[r2SCAN] monoclinic HfO2 (P21/c), Al on Hf's site next to Si on Hf's site: metastable charge-state transition level (-1/-2) referenced to the VBM = 4.58 eV